Calculated properties

crystal, symmetry, case, method, remark, formation energy from the elements [eV atom⁻¹]
ScW2N5, No. 2, -, r2SCAN, -, -0.91
Sn3Se2Te, P-3m1, started as P-3m1, PET-OMAD-S (machine-learned potential), doubtful: it includes the strain energy of another functional's geometry, -0.39